Computed values

We ran MS-PBEl on orthorhombic TiHfSr2Ba2S8 in Amm2, No. 38 (remark: doubtful: it includes the strain energy of another functional's geometry) and found that its energy of mixing from BaSrTiS4 and BaSrHfS4 in the I4mm structure is 0.221 meV/atom.